{"formula": "B19 MoIr", "xc": "DFT (r2SCAN)", "cell volume V [Å³]": 59.14, "number of formula units Z": 2}
{"formula": "CO2", "sg": "P6222", "xc": "hybrid DFT (HSE06)", "unit cell volume (Z = 3) [Å³]": 71.40}
{"formula": "rock-salt GaTe", "sg": "Fm-3m", "xc": "DFT (LDA)", "conventional cell volume (Z = 4) [Å³]": 192.5}
{"formula": "La5AuSi2", "sg": "I4/mcm", "xc": "DFT (r2SCAN)", "unit cell volume (Z = 4) [Å³]": 928.0}
{"formula": "Ge", "sg": "P43212", "xc": "DFT (r2SCAN)", "cell volume (12 atoms) [Å³]": 250.9}
{"formula": "Ti3Nb3C4", "sg": "P-3m1", "xc": "DFT (r2SCAN)", "unit cell volume [Å³]": 128.3, "number of formula units Z": 1}
{"formula": "ZrTe", "sg": "P4/nmm", "xc": "AM05+SOC", "volume of the conventional unit cell (4 atoms) [Å³]": 95.45}
{"formula": "InGaN2", "sg": "P3m1", "xc": "MACE-MPA-0 (machine-learned potential)", "unit cell volume (4 atoms) [Å³]": 55.32}
{"formula": "NdPdBi", "sg": "F-43m", "xc": "DFT-PBE", "remark": "not the ground state", "cell volume [Å³]": 326.2, "number of formula units Z": 4}
{"formula": "ScGaN2", "sg": "P3m1", "xc": "PET-OMat-S (machine-learned potential)", "volume of the unit cell [Å³]": 52.92, "number of formula units Z": 1}
{"formula": "rhombohedral BaTiO3", "xc": "PET-OMat-S+D3(BJ) (machine-learned potential)", "volume of the unit cell (hexagonal axes, Z = 3) [Å³]": 197.2}
{"formula": "Cu6AuSn", "sg": "P-6m2", "xc": "SevenNet-l3i5 (machine-learned potential)", "volume of the conventional unit cell (8 atoms) [Å³]": 111.4, "volume per atom [Å³]": 13.92}
{"formula": "OsGa3", "sg": "P42/mnm", "xc": "DFT (r2SCAN)", "unit-cell volume (16 atoms) [Å³]": 285.3}
{"formula": "Hf2ZnC", "sg": "Cmcm", "xc": "DFT (r2SCAN)", "unit cell volume (16 atoms) [Å³]": 250.2, "volume per atom [Å³]": 15.64}
{"formula": "Li4Na2HgPb", "sg": "P4/mmm", "xc": "PET-OMAD-S (machine-learned potential)", "unit cell volume (8 atoms) [Å³]": 163.3, "volume per atom [Å³]": 20.41}
{"formula": "Tl2ZnCrF7", "sg": "Ima2", "xc": "PBE+U", "conventional cell volume (Z = 4) [Å³]": 712.8}
{"formula": "Ir5Pt2", "sg": "R-3m", "xc": "DFT (r2SCAN)", "unit-cell volume (hexagonal axes) [Å³]": 304.7, "number of atoms in the cell": 21}
{"formula": "Pd2AgZn", "sg": "P4/mmm", "xc": "r2SCAN+D3(BJ)-ATM", "unit cell volume [Å³]": 59.37, "number of formula units Z": 1}
{"formula": "Ba3NiO4", "sg": "I4/mmm", "xc": "r2SCAN+rVV10", "volume of the unit cell [Å³]": 272.2, "number of atoms in the cell": 16, "volume per atom [Å³]": 17.01}
{"formula": "Sc2HfP2", "sg": "Immm", "xc": "hybrid DFT (HSE06)", "volume of the unit cell [Å³]": 204.5, "number of atoms in the cell": 10, "volume per atom [Å³]": 20.45}
{"formula": "CaAl2HfO6", "sg": "P4/mmm", "xc": "DFT (r2SCAN)", "unit cell volume [Å³]": 96.74, "number of formula units Z": 1}
{"formula": "CrMnO4", "sg": "Cmmm", "xc": "DFT-PBEsol", "unit-cell volume (Z = 2) [Å³]": 110.0}
{"formula": "SnTe3", "sg": "Cmcm", "xc": "vdW-DF-cx", "remark": "doubtful: it relaxed to a cell whose proportions differ from the given one's by over 8%", "unit cell volume [Å³]": 492.4, "number of formula units Z": 4}
{"formula": "MgNi4S5", "sg": "C2221", "xc": "r2SCAN+rVV10", "volume of the unit cell (40 atoms) [Å³]": 585.2, "volume per atom [Å³]": 14.63}